Calculated properties

At the r2SCAN level, Rb2SrZn2Se4 (C2/m, #12) shows a mean distance from Se to its nearest neighbour of 2.471 Å.